With r2SCAN, we obtain for orthorhombic ScY3Zn2 (Pmc2_1) a formation energy from the elements of -0.27 eV atom⁻¹.